formula  space group  functional  result
Au2Pt3  R-3m, #166  r²SCAN  conventional cell volume (hexagonal axes) 241.5 Å³; number of atoms in the cell 15
ZnBe3O4  I-42m, #121  PBE+D3(BJ)  conventional cell volume 127.8 Å³; number of formula units Z 2
ZrScYO5  P-1, #2  r²SCAN  conventional cell volume (32 atoms) 405.8 Å³
CdZn3Cu2Ru2  Fmmm, #69  vdW-DF3-opt1  conventional cell volume 435.6 Å³; number of atoms in the cell 32